Simulation summary

At the PBEsol level, W5Mn2 (C2/m) shows an enthalpy of formation of 0.13 eV atom⁻¹. According to r2SCAN+rVV10, BiPd2BaSb (P2_1/m) has an electric field gradient (EFG) Vzz at barium nuclei of 2.67 ×10²¹ V/m², an EFG asymmetry (Ba) of 0.02, a Ba quadrupolar coupling constant CQ (absolute value) of 15.2 MHz, a highest pure quadrupole resonance frequency of barium of 7.61 MHz, an electric field gradient (EFG) Vzz at bismuth nuclei of -47.0 ×10²¹ V/m² and an EFG asymmetry (Bi) of 0.08. According to r2SCAN shifted to the HSE06 gap, LiPb2B5O10 (P21/m) has a long-wavelength index of refraction of 1.83, a high-frequency dielectric constant of 3.34, a refractive index n (λ = 589 nm) of 1.86, a Δn(λ → ∞) of 0.025, a birefringence at 589 nm of 0.027 and an Abbe number of 37. According to PET-OMAD-S (machine-learned potential), W2SiGe (P2/m) (remark: without LO-TO splitting) has a highest Γ-point phonon frequency of 380 1/cm.